DFT results

With r²SCAN, for its lowest face, we obtain for the scandium tantalum carbide ScTa2C3 (Immm) an E_surf of 1.57 J/m2 and a WF of 3.51 eV.